DFT results

Crystal; Symmetry; Method; Remark; Result
Ba2MoWO6; Fm-3m, no. 225; WC; -; magnetic moment 1.20 μB/formula unit
PdPtHgPb; Cmcm, no. 63; r2SCAN; -; net moment 0.00 μB/formula unit
CaZn15Si8O40; P1, no. 1; r2SCAN; -; total spin moment per formula unit 0.00 μB
scandium orthoniobate; I41, no. 80; HSE06; -; total magnetization per formula unit 0.00 μ_B
Pd6PtZn2; P42/mnm, no. 136; r2SCAN; the magnetic order is undecided; net magnetic moment 0.65 μB per formula unit
TiCr2GeC2; P63/mmc; r2SCAN; -; net magnetic moment 4.15 μB per formula unit
Gd(NO3)(OH)2; P21; r2SCAN; in its own antiferromagnetic order; net magnetic moment 0.00 μB/formula unit
lanthanum orthotantalate; Cmc21, no. 36; PBE; -; total magnetization 0.00 μB per formula unit
KPt2ScTe6; P-31m; r2SCAN+rVV10; -; total magnetization 0.00 μB per formula unit
α-tin(II) oxide; P4/nmm, no. 129; r2SCAN0; -; magnetic moment per formula unit 0.00 μB
SiS2; P42/nmc; r2SCAN+rVV10; -; total magnetization 0.00 μB per formula unit
Be(SCN)2; C2, no. 5; LDA; -; total magnetization per formula unit 0.00 μ_B
Pd12Cu3Sb4; P63/m, no. 176; r2SCAN; -; total spin moment per formula unit 0.00 μB
Hg2AsI; I-42d, no. 122; HSE06+D3; -; magnetic moment 0.00 μB/formula unit
NiAs-type chromium monoantimonide; -; PBE; "doubtful: a reported test of magnetic order or of stability may not show what is said of it; other calculations of this phase find no net moment"; total magnetization per formula unit 2.79 μ_B
RbMnCoAs2; I-4m2, no. 119; r2SCAN; the magnetic order is undecided; total magnetic moment per formula unit 1.12 μB
Mo2Si; Fddd; r2SCAN; -; total magnetization 0.00 μB per formula unit
Co2RhPd2; I4/mmm, no. 139; r2SCAN; -; magnetic moment 5.88 μB/formula unit
Co3Ag2Cu; C2/m, no. 12; BEEF-vdW; another spin order may be lower; magnetic moment 5.10 μB/formula unit
copper manganite; P21/c, no. 14; r2SCAN+U; the magnetic order is undecided; net magnetic moment 0.00 μB/formula unit
TiNi2Rh; P4/mmm; r2SCAN; -; total magnetic moment 0.7 μB per formula unit
BaMoS4; I41/a, no. 88; r2SCAN; -; total spin moment 0.00 μB per formula unit
Cu5Be2I9; P1, no. 1; r2SCAN+rVV10; -; net magnetic moment 0.00 μB/formula unit
Ag4TeS5; I4/m, no. 87; r2SCANh; -; net moment per formula unit 0.00 μB